Calculated properties

rhombohedral Ag2Zn(CO3)2 (R-3, rhombohedral) | r2SCAN | EFG tensor eigenvalue Vzz for Ag: 0.84 ×10²¹ V/m² | Ag-site field-gradient asymmetry parameter: 0.00 | EFG tensor eigenvalue Vzz for Zn: 0.47 ×10²¹ V/m² | Zn-site field-gradient asymmetry parameter: 0.00 | magnitude of e²qQ/h at the Zn site: 1.38 MHz | highest nuclear quadrupole resonance frequency of zinc: 0.413 MHz
ThAu2In, (110)-cut slab, thickness: approx. 12 Å | HSEsol | work function Φ: 4.10 eV
rhombohedral CsBa6Zr7O21 (R-3, rhombohedral) | r2SCAN | max. atomic moment: 0.06 μB | saturation magnetisation μ_0M_s: 0.02 T | magnitude of the spin polarization at the Fermi level: 61 %
NaAm3I8 (R-3m) | r²SCAN+rVV10 | americium 6d occupation number per atom: 1.6 | americium 5f occupation number per atom: 6.7 | normalized first moment of the occupied Am 5f projected density of states about EF: -0.40 eV | iodine 5p occupation number per atom: 5.3 | normalized first moment of the occupied I 5p projected density of states about EF: -2.87 eV
MnPt6Cu (P4/mmm) | r2SCAN | plasma frequency: 4.70 eV | RMS Fermi velocity: 3.86 ×10⁵ m/s | interconnect figure of merit ρλ: 9.70 ×10⁻¹⁶ Ω m² | ωp,min: 4.45 eV | largest principal plasma frequency: 4.82 eV | ρ0λ along the best axis: 9.20 ×10⁻¹⁶ Ω m²
hexagonal diamond silicon (P63/mmc, hexagonal), valence-band holes | HSE06 + spin-orbit coupling | thermoelectric power (TEP) at 600 K with doping of 1e+18 per cubic centimetre: 527 uV/K | thermoelectric power (TEP) at 600 K with doping of 1e+19 per cubic centimetre: 332 uV/K | thermoelectric power (TEP) at 600 K with doping of 1e+20 per cubic centimetre: 152 uV/K | thermoelectric power (TEP) at 600 K with doping of 1e+21 per cubic centimetre: 50 uV/K
orthorhombic CoCu4Ti7 (Cmm2, orthorhombic), cell parameters taken from CoCu4Al7 | PBEsol | electronic density of states near the Fermi level (within about 0.4 eV): 1.259 states/eV per atom
tetragonal Zn4MnTe5 (I-4, tetragonal) | r²SCAN+rVV10 | nearest-neighbour Zn–Te distance: 2.64 Å | nearest-neighbour Mn–Te distance: 2.71 Å
cubic Ni3RhSe4 (P-43m, cubic) | r2SCAN | nickel 3d density of states at the Fermi energy per eV per nickel atom: 0.78 | rhodium 4d density of states at the Fermi energy per eV per rhodium atom: 1.00 | selenium 4p density of states at the Fermi energy per eV per selenium atom: 0.56
GaAl3O6 (R-3), (0001) surface, ending in Ga over 3 O, from the bulk band edges | HSE06 | E_vac − E_CBM: 0.34 eV
orthorhombic CuGeNO (Pmc21, orthorhombic) | SOGGA | calculated lowest direct band-gap energy E_dir: 1.525 eV
cubic PdHg (P213, cubic) | r2SCAN | interband part of Im ε(ω) at a photon energy of 3 eV: 8.9 | interband part of Im ε(ω) at a photon energy of 5 eV: 5.6